Computed values

With r2SCAN+U, we obtain for MnAs2O4 [#135] an energy separation to the next valence band of the same spin of 0.00 eV.

With r²SCAN, we obtain for NbMn2Pt3 [#123] a N(EF) of 0.24 per eV per atom.

Calculations on C24H32N8O6S2 [#2] with r2SCAN with spin–orbit coupling yield a spin-splitting energy ΔE (VB) of 0.00 meV, a coefficient α of the SOC-induced valence-band spin splitting of 0.00 eV Å, a conduction-band spin splitting of 0.00 meV and a spin-splitting coefficient α for conduction electrons of 0.00 eV Å.

Calculations on GeAs4STe6 [#164] (+1% biaxial strain parallel to (0001)) with r2SCAN+rVV10 yield a (0001) out-of-plane strain of -1.117 %.

With r2SCAN+rVV10, we obtain for Cs3NaBe2Cl8 [P-3m1] a calculated band gap of 6.17 eV.

With r²SCAN, we obtain for Zn2AlO2N [#36] a √⟨u²⟩ per Cartesian component for Zn at 298 K of 0.078 Å, a √⟨u²⟩ per Cartesian component for Al at 298 K of 0.065 Å, a √⟨u²⟩ per Cartesian component for O at 298 K of 0.074 Å and a √⟨u²⟩ per Cartesian component for N at 298 K of 0.071 Å.

Calculations on Fm-3m YP(100) on Pc Ag2ZnSiS4(010) with r2SCAN+rVV10 with HSE06 band edges (remark: this method failed a lab check: a barrier's change between two metals on one substrate) yield an n-type Schottky barrier of 1.40 eV and a p-type Schottky barrier of 1.58 eV.

Calculations on Ta5Te2 [I4/mmm] with r2SCAN+rVV10 yield a Ta–Ta nearest-neighbor distance of 2.86 Å and a distance between the nearest tantalum and tellurium atoms of 2.88 Å.